{"formula": "chromium nitride (Cr3N)", "sg": "P-6m2", "xc": "GGA-PBEsol", "remark": "without LO-TO splitting", "ω_max(Γ) [cm-1]": 615}
{"formula": "Zr2S4Br3Cl", "sg": "P1", "xc": "rVV10", "remark": "without LO-TO splitting", "ω_max(Γ) [cm-1]": 517}
{"formula": "sodium dysprosium sulfide (NaDyS2)", "sg": "R-3m", "case": "(11-20) biaxial strain, ε = +2%", "xc": "GGA-PBEsol", "remark": "without LO-TO splitting", "ω_max(Γ) [cm-1]": 259}
{"formula": "iridium lithium magnesium germanide (Ir8Li3MgGe4)", "sg": "I4/mmm", "xc": "PET-OMAD-S (machine-learned potential)", "remark": "without LO-TO splitting", "ω_max(Γ) [cm-1]": 490}
{"formula": "strontium ruthenium arsenide (SrRu2As2)", "sg": "I4/mmm", "xc": "PET-OMat-S (machine-learned potential)", "remark": "without LO-TO splitting", "ω_max(Γ) [cm-1]": 264}
{"formula": "strontium bismuth oxide (Sr2Bi2O7)", "sg": "Imma", "case": "under uniaxial strain of -2.4% in the [001] direction, other dimensions fixed", "xc": "r2SCAN meta-GGA", "remark": "without LO-TO splitting", "ω_max(Γ) [cm-1]": 695}
{"formula": "sodium bismuth tantalum oxide (NaBi2TaO6)", "sg": "R3", "xc": "GGA-PBEsol", "remark": "without LO-TO splitting", "ω_max(Γ) [cm-1]": 711}
{"formula": "Ag3VS2Se2", "sg": "Cmm2", "case": "keeping the Na3VS2Se2 lattice", "xc": "r2SCAN meta-GGA", "remark": "without LO-TO splitting", "ω_max(Γ) [cm-1]": 448}
{"formula": "HfSSe", "sg": "P-3m1", "xc": "optB88-vdW", "remark": "without LO-TO splitting", "ω_max(Γ) [cm-1]": 312}
{"formula": "full-Heusler HfCo2Ga", "case": "-3% [111] uniaxial strain", "xc": "HSE06 hybrid DFT", "remark": "doubtful; without LO-TO splitting", "ω_max(Γ) [cm-1]": 235}
{"formula": "intermetallic MgIrGa", "sg": "I4mm", "case": "biaxially strained by +2% in the (001) plane, cell otherwise fixed", "xc": "r2SCAN meta-GGA", "remark": "without LO-TO splitting", "ω_max(Γ) [cm-1]": 308}
{"formula": "Sr2CdH6", "sg": "Fm-3m", "case": "on the lattice of Ba2CdH6", "xc": "r2SCAN meta-GGA", "remark": "without LO-TO splitting", "ω_max(Γ) [cm-1]": 1238}
{"formula": "TaMoS3Te", "sg": "P3m1", "xc": "HSE06+D3(BJ)", "remark": "without LO-TO splitting", "ω_max(Γ) [cm-1]": 427}
{"formula": "intermetallic La3Ni", "sg": "Pnma", "xc": "r2SCAN meta-GGA", "remark": "without LO-TO splitting", "ω_max(Γ) [cm-1]": 134}
{"formula": "palladium fluoride (Pd2F5)", "sg": "C2/c", "xc": "r2SCAN meta-GGA", "remark": "has imaginary modes; without LO-TO splitting", "ω_max(Γ) [cm-1]": 473}
{"formula": "Si3Sb4", "sg": "P6_3/m", "xc": "r2SCAN meta-GGA", "remark": "without LO-TO splitting", "ω_max(Γ) [cm-1]": 345}
{"formula": "MgSi2O5", "sg": "Cmcm", "xc": "GGA-PBEsol", "remark": "without LO-TO splitting", "ω_max(Γ) [cm-1]": 900}
{"formula": "sodium cadmium gallium telluride (NaCdGaTe3)", "sg": "Cm", "xc": "GGA-PBEsol", "remark": "without LO-TO splitting", "ω_max(Γ) [cm-1]": 218}
{"formula": "TmCd3", "sg": "Pm-3m", "xc": "SevenNet-l3i5 (machine-learned potential)", "remark": "without LO-TO splitting", "ω_max(Γ) [cm-1]": 100}
{"formula": "Zr2Ti3MoC6", "sg": "P4/mmm", "xc": "GGA-PBEsol", "remark": "without LO-TO splitting", "ω_max(Γ) [cm-1]": 679}
{"formula": "Mg14CdZnO16", "sg": "P4/mmm", "xc": "r2SCAN meta-GGA", "remark": "without LO-TO splitting", "ω_max(Γ) [cm-1]": 650}
{"formula": "intermetallic La5Ir2Zn5", "sg": "C2/m", "xc": "PET-OMat-S (machine-learned potential)", "remark": "without LO-TO splitting", "ω_max(Γ) [cm-1]": 199}
{"formula": "lithium erbium tetraphosphate (LiErP4O12)", "sg": "C2/c", "xc": "r2SCAN meta-GGA", "remark": "without LO-TO splitting", "ω_max(Γ) [cm-1]": 1327}
{"formula": "intermetallic Ag2Cu7", "sg": "C2/m", "xc": "GGA-PBEsol", "remark": "without LO-TO splitting", "ω_max(Γ) [cm-1]": 254}